{"formula": "PtAu₂F₈", "sg": "P1̄, #2", "xc": "r2SCAN+rVV10", "unit cell volume (11 atoms) [Å³]": 151.6, "volume per atom [Å³]": 13.78}
{"formula": "TeSeO4", "sg": "C2221", "xc": "DFT (r2SCAN)", "unit cell volume [Å³]": 344.8, "number of atoms in the cell": 24}
{"formula": "ordered In₀.₅Ga₀.₅P", "sg": "P3m1, #156", "xc": "DFT (r2SCAN)", "unit cell volume [Å³]": 91.76, "number of atoms in the cell": 4}
{"formula": "MgCd₂ZnO₄", "sg": "Pmm2, #25", "xc": "r2SCAN+D3(BJ)", "unit cell volume (8 atoms) [Å³]": 108.3}
{"formula": "Ca2ZrPbO6", "sg": "Fm-3m", "xc": "DFT (PBEsol)", "unit cell volume (Z = 4) [Å³]": 564.7}
{"formula": "MnFeCo₂", "sg": "Imm2, #44", "xc": "DFT (r2SCAN)", "unit cell volume [Å³]": 94.24, "number of formula units Z": 2}
{"formula": "NaCaP", "sg": "Pnma", "xc": "DFT (PBEsol)", "unit cell volume [Å³]": 268.1, "number of formula units Z": 4, "volume per atom [Å³]": 22.34}
{"formula": "La₂PdZn₅", "sg": "Cmcm, #63", "xc": "DFT (r2SCAN)", "unit cell volume (32 atoms) [Å³]": 651.2, "volume per atom [Å³]": 20.35}
{"formula": "Al₂BP₃", "sg": "Imm2, #44", "xc": "DFT (PBEsol)", "unit cell volume [Å³]": 205.7, "number of formula units Z": 2}
{"formula": "damiaoite (PtIn₂)", "xc": "MACE-MPA-0 (machine-learned potential)", "unit cell volume [Å³]": 271.8, "number of formula units Z": 4, "volume per atom [Å³]": 22.65}
{"formula": "YTaGe", "sg": "P4/nmm", "xc": "DFT (r2SCAN)", "unit cell volume (6 atoms) [Å³]": 126.6}
{"formula": "tetragonal BaCoS2", "sg": "P4/nmm", "xc": "r2SCAN+rVV10", "unit cell volume (Z = 2) [Å³]": 176.7}
{"formula": "KAlHfTiO₆", "sg": "F4̄3m, #216", "xc": "DFT (LDA)", "unit cell volume (Z = 4) [Å³]": 483.4, "volume per atom [Å³]": 12.09}
{"formula": "LuWO₄", "sg": "Cmmm, #65", "xc": "hybrid DFT (HSE06)", "unit cell volume [Å³]": 150.6, "number of atoms in the cell": 12}
{"formula": "Sr₄O₃", "sg": "P4̄3m, #215", "xc": "hybrid DFT (HSE06)", "unit cell volume [Å³]": 183.9, "number of formula units Z": 1, "volume per atom [Å³]": 26.27}
{"formula": "SrGeN₂", "sg": "P2₁/c, #14", "xc": "DFT (r2SCAN)", "unit cell volume [Å³]": 243.4, "number of formula units Z": 4, "volume per atom [Å³]": 15.21}
{"formula": "Fr₂MoAgCl₆", "sg": "Fm3̄m, #225", "xc": "optPBE-vdW", "unit cell volume (40 atoms) [Å³]": 1169, "volume per atom [Å³]": 29.23}
{"formula": "hcp Re", "sg": "P63/mmc", "xc": "DFT (PBE)", "unit cell volume (2 atoms) [Å³]": 29.65}
{"formula": "MgSnZn₂O₄", "sg": "P2/m, #10", "xc": "MACE-MPA-0 (machine-learned potential)", "unit cell volume [Å³]": 96.92, "number of atoms in the cell": 8}
{"formula": "Ga₃ScO₆", "sg": "R3, #146", "xc": "DFT (PBEsol)", "unit cell volume (hexagonal axes) [Å³]": 305.9, "number of atoms in the cell": 30}
{"formula": "SnC3", "sg": "P-4m2", "xc": "DFT (PBEsol)", "unit cell volume [Å³]": 40.39, "number of atoms in the cell": 4}
{"formula": "In₂Ga₂TeS₅", "sg": "Cm, #8", "xc": "rVV10", "unit cell volume [Å³]": 499.1, "number of atoms in the cell": 20, "volume per atom [Å³]": 24.95}
{"formula": "CdI2-type titanium dichloride", "xc": "vdW-DF2", "remark": "it relaxed far from the starting structure", "unit cell volume (Z = 1) [Å³]": 71.07, "volume per atom [Å³]": 23.69}
{"formula": "Co₂Pt₂Cu₅", "sg": "Imm2, #44", "xc": "MACE-MPA-0 (machine-learned potential)", "unit cell volume (18 atoms) [Å³]": 228.8, "volume per atom [Å³]": 12.71}
{"formula": "La₂Ga₂I", "sg": "P6₃/mmc, #194", "xc": "DFT (PBE)", "unit cell volume [Å³]": 285.8, "number of formula units Z": 2, "volume per atom [Å³]": 28.58}
{"formula": "NbIr₃", "sg": "P6₃/mmc, #194", "xc": "PET-OMAD-S (machine-learned potential)", "unit cell volume (8 atoms) [Å³]": 116.7}
{"formula": "TiFePb", "sg": "P6₃/mmc, #194", "xc": "PET-OMat-S (machine-learned potential)", "remark": "not the ground state", "unit cell volume [Å³]": 103.0, "number of atoms in the cell": 6}
{"formula": "NaYSi₂O₆", "sg": "P4/mmm, #123", "xc": "SevenNet-l3i5 (machine-learned potential)", "unit cell volume [Å³]": 92.99, "number of atoms in the cell": 10}
{"formula": "MgZnI₄", "sg": "P2/m, #10", "xc": "PBEsol+D3", "unit cell volume [Å³]": 189.2, "number of formula units Z": 1}
{"formula": "Ruddlesden-Popper barium orthostannate", "sg": "I4/mmm, #139", "xc": "mBEEF", "unit cell volume [Å³]": 232.3, "number of formula units Z": 2, "volume per atom [Å³]": 16.59}
{"formula": "CaNiSi2O6", "sg": "C2/c", "xc": "r2SCAN+U+rVV10", "unit cell volume [Å³]": 432.4, "number of formula units Z": 4}
{"formula": "ReRh₂", "sg": "Immm, #71", "xc": "WC", "unit cell volume (Z = 2) [Å³]": 83.46}